Formula & Symmetry & Theory & Total spin moment per formula unit [μB] \\
\hline
SrGe2O5 & P-1 & DFT-r2SCAN & 0.00 \\
Cs3 O8 Rb2 & C2/m, no. 12 & r2SCAN+rVV10 & 3.00 \\